Crystal & Space group & System & Functional & E_surf [J/m^2] \\
\hline
Fe2CoSb3 (iron cobalt antimonide) & No. 194 & (21-30) slab & r²SCAN & 1.04 \\